Simulation summary

Mg6ZnIn2 intermetallic in #189 / HSE06 hybrid DFT / unit cell volume 196.4 Å³ / number of formula units Z 1
MnFePtCo5 intermetallic in #47 / DFT (PBE) / unit cell volume 95.61 Å³ / number of formula units Z 1
Y4InSe3 in I4/mmm / r²SCAN+D3(BJ) / unit cell volume 402.4 Å³ / number of atoms in the cell 16 / volume per atom 25.15 Å³
InAl2P3 (indium aluminum phosphide) in #156 / PET-OMat-S (machine-learned potential) / unit cell volume 135.6 Å³ / number of formula units Z 1
K2Ca(CO3)2 in R-3m / r²SCANh / unit cell volume (hexagonal axes) 449.8 Å³ / number of formula units Z 3
Pb3CdS2Se2 in #166 / r2SCAN meta-GGA / unit cell volume (hexagonal axes) 630.7 Å³ / number of formula units Z 3 / volume per atom 26.28 Å³
HfPt2Ag intermetallic in #139 / r2SCAN meta-GGA / unit cell volume 132.5 Å³ / number of formula units Z 2
AlGa2PSb2 in #119 / SevenNet-l3i5 (machine-learned potential) / unit cell volume 318.2 Å³ / number of atoms in the cell 12
YAuO2 (yttrium gold oxide) in #194 / DFT (PBEsol) / unit cell volume (8 atoms) 129.3 Å³
SrYPd6 intermetallic in #225 / r2SCAN meta-GGA / unit cell volume 570.2 Å³ / number of formula units Z 4 / volume per atom 17.82 Å³
MgNiPt3S5O3 in #8 / PET-OMat-S (machine-learned potential) / unit cell volume (Z = 2) 453.1 Å³ / volume per atom 17.43 Å³
silica in #15 / non-SCC DFTB (tight binding) / unit cell volume (Z = 8) 333.6 Å³ / volume per atom 13.90 Å³